[r²SCAN] CoFe₃W₂ (space group P6₃/mmc) (remark: metallic, and in good metals electrons carry most of the heat): bulk over shear modulus = 2.09, longitudinal sound speed = 5.44 km/s, transverse sound speed = 2.94 km/s, mean sound speed = 3.28 km/s, Debye temperature = 419 K, minimum lattice thermal conductivity = 1.2 W/(m K)
[r²SCAN] AlHf₂Si (space group Amm2): shear modulus = 80 GPa, Young's modulus = 202 GPa